First-principles data

AlVO4 [F-43m]
functional: HSE06
unit cell volume (Z = 4): 497.4 Å³
volume per atom: 20.73 Å³

TiMo$_{2}$Co$_{2}$Si$_{3}$ [Cmcm, #63]
functional: SevenNet-l3i5 (machine-learned potential)
volume of the unit cell (Z = 4): 426.7 Å³

Sc$_{2}$Pt$_{2}$Ga [C2/c, #15]
functional: r2SCAN
cell volume V (20 atoms): 359.2 Å³

K$_{8}$H$_{3}$O [R$\bar{3}$m, #166]
functional: r²SCAN+rVV10
unit cell volume (hexagonal axes): 1245 Å³
number of formula units Z: 3

ScLiIn$_{2}$ [P4/mmm, #123]
functional: optPBE-vdW
conventional cell volume: 86.44 Å³
number of atoms in the cell: 4

MgTiO3 [C2/m]
functional: r2SCAN
cell volume: 208.7 Å³
number of atoms in the cell: 20

CdHg$_{3}$STe$_{3}$ [Amm2, #38]
functional: PBEsol
volume of the conventional unit cell: 511.2 Å³
number of formula units Z: 2
volume per atom: 31.95 Å³

VMoIrRh [Pmmm, #47]
functional: r2SCAN
unit-cell volume: 56.34 Å³
number of formula units Z: 1

TiSn$_{2}$O$_{6}$ [C222, #21]
functional: PBE
unit-cell volume: 403.0 Å³
number of formula units Z: 2
volume per atom: 22.39 Å³

Al$_{2}$SnO$_{5}$ [Pnnm, #58]
functional: r2SCAN
volume of the unit cell: 400.0 Å³
number of atoms in the cell: 32
volume per atom: 12.50 Å³

Ta$_{3}$WHfC$_{5}$ [Imm2, #44]
functional: PET-MAD-S 1.6 (machine-learned potential)
volume of the unit cell: 223.1 Å³
number of formula units Z: 2

K2RuMoO6 [P4/mmm]
functional: PET-OMat-S (machine-learned potential)
unit cell volume: 122.4 Å³
number of formula units Z: 1

strontium metaniobate [C2/m, #12]
functional: PBEsol
conventional cell volume (Z = 2): 261.7 Å³
volume per atom: 14.54 Å³

BiV2Te3I [P3m1]
functional: r²SCAN+D4
unit cell volume (Z = 1): 207.5 Å³

Cs3RbK2Bi2 [P3m1]
functional: r2SCAN
volume of the conventional unit cell: 421.1 Å³
number of formula units Z: 1
volume per atom: 52.64 Å³

LiGaSiO$_{4}$ [C222$_{1}$, #20]
functional: r2SCAN
conventional cell volume (28 atoms): 332.9 Å³
volume per atom: 11.89 Å³